Simulation summary

Sn7C in P3m1, trigonal | PET-MAD-S 1.6 (machine-learned potential) | volume of the unit cell 243.5 Å³ | number of formula units Z 1
Hf2ReMn3 in R-3m, rhombohedral | GGA-PBEsol | volume of the unit cell (hexagonal axes) 261.6 Å³ | number of formula units Z 3
TaRu3Al2 in Cmmm, orthorhombic | GGA-PBEsol | volume of the unit cell (Z = 2) 167.8 Å³
M'-dysprosium tantalate | PET-OMat-S (machine-learned potential) | volume of the unit cell 150.9 Å³ | number of atoms in the cell 12 | volume per atom 12.57 Å³
Cd4ZnSe5 in I-4 | r²SCAN | volume of the unit cell (20 atoms) 550.6 Å³
TaNbCo3Ga in P-6m2 | GGA-PBE | volume of the unit cell 159.9 Å³ | number of atoms in the cell 12
Mg4ZnS4Te in I-4, tetragonal | LC-ωPBE | volume of the unit cell 464.8 Å³ | number of formula units Z 2 | volume per atom 23.24 Å³
Sc3Cu4Si4 in Immm, orthorhombic | r²SCAN | volume of the unit cell 328.0 Å³ | number of formula units Z 2 | volume per atom 14.91 Å³
PbZn2PSb in P4mm, tetragonal | PW91 | volume of the unit cell 129.5 Å³ | number of atoms in the cell 5
Cu2CdGeSe2Te2 in Fmm2, orthorhombic | r²SCAN | volume of the unit cell (32 atoms) 826.6 Å³
PdPt2Ni8 in C2/m, monoclinic | EAM (force field) | volume of the unit cell 258.6 Å³ | number of atoms in the cell 22
CoSb2 in Pnnm | GGA-PBE | volume of the unit cell (6 atoms) 122.6 Å³ | volume per atom 20.44 Å³
Sn2SiGeSe6 in R3, rhombohedral | vdW-DF3-opt1 | volume of the unit cell (hexagonal axes) 736.1 Å³ | number of formula units Z 3
Sn4TiS4Se6 in P3m1, trigonal | LDA | volume of the unit cell 343.3 Å³ | number of formula units Z 1 | volume per atom 22.89 Å³
NaAlSnSe4 in I-4, tetragonal | r²SCAN | volume of the unit cell 414.9 Å³ | number of atoms in the cell 14
Ca2AuAl7 in P4mm, tetragonal | BLYP | volume of the unit cell 218.6 Å³ | number of formula units Z 1
CsIn4I5 in I4/m | vdW-DF3-opt2 | volume of the unit cell 884.9 Å³ | number of formula units Z 2
Sr2Sn4Te5S in C2/m, monoclinic | AM05 | volume of the unit cell (24 atoms) 764.8 Å³
InAl2N2P in P3m1, trigonal | r²SCAN | volume of the unit cell (Z = 1) 91.37 Å³
GaSBr in Pmmn, orthorhombic | PBE+D3(BJ) | volume of the unit cell 137.2 Å³ | number of formula units Z 2 | volume per atom 22.87 Å³
ordered W0.25Mo0.75O3 in Pm, monoclinic | r²SCAN | volume of the unit cell (16 atoms) 220.6 Å³
NaLaRu2O6 in P4/mmm, tetragonal | SevenNet-l3i5 (machine-learned potential) | volume of the unit cell 124.3 Å³ | number of formula units Z 1
TiBeB in P6_3/mmc, hexagonal | r²SCAN | volume of the unit cell (Z = 4) 116.2 Å³
ZnSnBr6 in R3, rhombohedral | PET-OMAD-S+D3(BJ) (machine-learned potential) | volume of the unit cell (hexagonal axes, Z = 3) 646.2 Å³